First-principles data

compound, symmetry, case, functional, remark, result, experimental value
orthorhombic C2PN3Cl4, Cmcm, -, r2SCAN+rVV10, -, hole effective mass along b 0.86 m_0; effective mass of holes in the a direction 7.1 m_0; hole effective mass along the c axis 8.1 m_0, -
orthorhombic Rh5Ga2Si, Pbam, -, r²SCAN, -, mean Bader atomic volume of rhodium 15.5 Å3; mean Bader atomic volume of gallium 10.5 Å3; mean Bader atomic volume of silicon 9.2 Å3, -
trigonal Mo3SeBr7, P3m1, -, r2SCAN+U+rVV10, -, mean Bader atomic volume of molybdenum 15.6 Å3; mean Bader atomic volume of selenium 30.4 Å3; mean Bader atomic volume of bromine 33.1 Å3, -
monoclinic VPS4, C2/m, -, r2SCAN+rVV10, -, electron band mass 0.39 m_0, -
cubic Sr4AgIn12, Im-3m, -, r²SCAN, -, electric field gradient Vzz at Sr 2.72 ×10²¹ V/m²; Sr quadrupolar asymmetry parameter ηQ 0.00; magnitude of CQ(Sr) 20.1 MHz; highest nuclear quadrupole resonance frequency of strontium 3.34 MHz; electric field gradient Vzz at Ag 0.00 ×10²¹ V/m², -
α-Al2O3, -, C–Cl defect pair (C_Al–Cl_O), HSE, C_Al–Cl_O(-4) can rearrange into a lower defect; C_Al–Cl_O(-4) has rearranged away from the named sites; C_Al–Cl_O(-4) may not be converged; C_Al–Cl_O can rearrange into a lower defect; the host may rearrange around C_Al(-3); the host may rearrange around Cl_O(-1), binding energy (isolated defects minus complex) for EF at the CBM 5.77 eV, -
orthorhombic Sc3CP, Cmcm, -, r²SCAN, -, G 76.8 GPa; Young's modulus 188 GPa; transverse contraction ratio 0.23; crystal density 3.55 g cm⁻³; bulk modulus B 112 GPa; universal elastic anisotropy index 0.32, -
tetragonal NbTe4, P4/mcc, -0.75% isotropic strain within the (100) plane, GGA-PBEsol, -, calculated energy gap 0.0 eV, "unstrained NbTe4 (P4/mcc): band gap = 0 eV (metallic, no gap)"